{"formula": "RbO3", "sg": "P2_1/c, No. 14", "xc": "DFT-r2SCAN", "shear modulus of elasticity [GPa]": 9.5, "elastic modulus [GPa]": 24.6, "Poisson coefficient": 0.29, "theoretical density [g cm⁻³]": 3.13, "inverse volume compressibility [GPa]": 18.4, "A_U": 0.43}
{"formula": "Cu4PdNiMn2", "sg": "P4/mmm, No. 123", "xc": "DFT-r2SCAN", "shear modulus of elasticity [GPa]": 63, "elastic modulus [GPa]": 165}
{"formula": "Ag2InBS4", "sg": "I-4", "xc": "DFT-r2SCAN", "shear modulus of elasticity [GPa]": 18, "elastic modulus [GPa]": 49}
{"formula": "Ni2EuP4", "sg": "Fddd, No. 70", "xc": "DFT-r2SCAN", "shear modulus of elasticity [GPa]": 55.4, "elastic modulus [GPa]": 143, "Poisson coefficient": 0.29, "theoretical density [g cm⁻³]": 5.72, "inverse volume compressibility [GPa]": 116, "A_U": 0.17}
{"formula": "Sc2Se3", "sg": "P-31c, No. 163", "xc": "DFT-r2SCAN", "shear modulus of elasticity [GPa]": 34.1, "elastic modulus [GPa]": 84.5, "Poisson coefficient": 0.24, "theoretical density [g cm⁻³]": 4.40, "inverse volume compressibility [GPa]": 54.3, "A_U": 0.02, "observed": "Sc2Se3 (Sc2S3 type, orthorhombic, Fddd): density 4.55 g/cm³ (298 K)"}
{"formula": "BaLaPd2In4", "sg": "Amm2", "xc": "DFT-r2SCAN", "shear modulus of elasticity [GPa]": 19.5, "elastic modulus [GPa]": 52.3, "Poisson coefficient": 0.34, "theoretical density [g cm⁻³]": 7.79, "inverse volume compressibility [GPa]": 48.4, "A_U": 2.0}
{"formula": "Ni2TaTeSe", "sg": "Pnma, No. 62", "xc": "r²SCAN+rVV10", "shear modulus of elasticity [GPa]": 27.1, "elastic modulus [GPa]": 69.9, "Poisson coefficient": 0.29, "theoretical density [g cm⁻³]": 9.08, "inverse volume compressibility [GPa]": 40.4, "A_U": 4.2}
{"formula": "AgPd6Mo", "sg": "P4/mmm, No. 123", "xc": "DFT-r2SCAN", "shear modulus of elasticity [GPa]": 69.3, "elastic modulus [GPa]": 185, "Poisson coefficient": 0.33, "theoretical density [g cm⁻³]": 11.5, "inverse volume compressibility [GPa]": 185, "A_U": 0.80}
{"formula": "Ga2Au2Ni", "sg": "P2_1/m, No. 11", "xc": "DFT-r2SCAN", "shear modulus of elasticity [GPa]": 34.4, "elastic modulus [GPa]": 94.5, "Poisson coefficient": 0.38, "theoretical density [g cm⁻³]": 12.3, "inverse volume compressibility [GPa]": 126, "A_U": 1.4}
{"formula": "Os6Pb4O19", "sg": "I23, No. 197", "xc": "DFT-r2SCAN", "shear modulus of elasticity [GPa]": 51.0, "elastic modulus [GPa]": 136, "Poisson coefficient": 0.33, "theoretical density [g cm⁻³]": 9.66, "inverse volume compressibility [GPa]": 133, "A_U": 1.1}
{"formula": "kesterite-type SnMgCu2Se4", "xc": "r²SCAN+rVV10", "shear modulus of elasticity [GPa]": 22, "elastic modulus [GPa]": 59}
{"formula": "Sc4Ca2P3O2", "sg": "I4/mmm, No. 139", "xc": "DFT-r2SCAN", "shear modulus of elasticity [GPa]": 57.4, "elastic modulus [GPa]": 144, "Poisson coefficient": 0.26, "theoretical density [g cm⁻³]": 3.25, "inverse volume compressibility [GPa]": 96.5, "A_U": 0.14}